First-principles data

CuAlGeSe4 (I-4) / GW (G₀W₀@r2SCAN) / quasiparticle weight at valence top 0.71 / quasiparticle weight at conduction bottom 0.76
tetragonal palladium sulfide / GW (G₀W₀@HSE06) / quasiparticle weight at valence top 0.76 / quasiparticle weight at conduction bottom 0.76